Simulation summary

Formula	Symmetry	Case	Functional	Remark	ΔHf [eV/atom]	experiment
Au5PtPd4	P-1	-	r2SCAN	-	-0.07	-
Ir2CrHf	P4/mmm	-	r2SCAN	-	-0.69	-
Ba2P2O7 (dibarium diphosphate)	C2/m	-	HSE06	doubtful: it includes the strain energy of another functional's geometry	-2.89	-
Ba3GeP4	Pnma	-	r2SCAN+rVV10	-	-1.01	-
Ti1−xHfx (x = 0.25)	P63/mmc	configurationally random alloy	r2SCAN	-	0.04	-
In2AsPSe8	P1	-	LDA	doubtful: it includes the strain energy of another functional's geometry	-0.12	-
Zr6PtN4	Cmcm	-	r2SCAN	-	-1.66	-
Nb2TaC2	R-3m	-	r2SCAN+D3(BJ)+SOC	-	-0.70	-
AuYSrS3	Cmcm	-	PBEsol	-	-1.62	-
Cu3BaO4	Cmmm	-	LDA	doubtful: it includes the strain energy of another functional's geometry	-1.37	-
In2TiO5 (indium titanate)	Pnma	-	r2SCAN	-	-2.40	-
Ti10O19	P-1	-	r2SCAN	-	-3.30	Ti10O19 (phase not stated): formation enthalpy = -8967.7 kJ/mol (298 K)
CrV3Ba2As4	P42/mcm	-	r2SCAN	-	-0.85	-
InVO8Se2	Pm	-	r2SCAN+rVV10	-	-1.56	-
V8MgO20	Pm	-	r2SCAN+rVV10	-	-2.56	-
In4Se2S3	P-3m1	-	PBEsol	-	-0.50	-
V2ZrO5	P21/c	-	HSE06	-	-3.05	-
PdNi4W	F-43m	-	r2SCAN	-	-0.03	-
Ga2Pt4Sr	P42/mnm	-	r2SCAN+SOC	doubtful: it includes the strain energy of another functional's geometry	-0.77	-
BaPt4Bi12	Im-3	-	r2SCAN+rVV10	-	-0.30	-
PdMoNb2	P4/mmm	-	rev-vdW-DF2	-	-0.14	-
β-MnS	F-43m	-	PBE	-	-0.63	formation enthalpy = -47.6 kcal/mol (β, sphalerite, 298 K)
Mo2SmTlO8	Pbcn	-	r2SCAN+rVV10	-	-2.46	-
HgPbTl2Br4	C2/m	-	r2SCAN+rVV10	-	-0.84	-